{"formula": "Hf₂NiAl₃", "sg": "R-3m, no. 166", "xc": "OFR2", "unit cell volume (hexagonal axes, 18 atoms) [Å³]": 285.5}
{"formula": "Na₂ZnSiS₂Se₂", "sg": "Fmm2, no. 42", "xc": "HSE06", "conventional cell volume [Å³]": 782.7, "number of atoms in the cell": 32}
{"formula": "CsRbSnI₆", "sg": "F-43m, no. 216", "xc": "PET-OMat-S (machine-learned potential)", "unit cell volume [Å³]": 1718, "number of formula units Z": 4}
{"formula": "Ta2Os3Ir3", "sg": "P63/mmc", "xc": "PBE", "unit cell volume (16 atoms) [Å³]": 241.9, "volume per atom [Å³]": 15.12}